First-principles data

Crystal & Space group & Theory & Particle flatness (Wulff model) \\
\hline
hexagonal Zn$_{3}$PrP$_{3}$ & P6$_{3}$/mmc, no. 194 & r2SCAN meta-GGA & 1 \\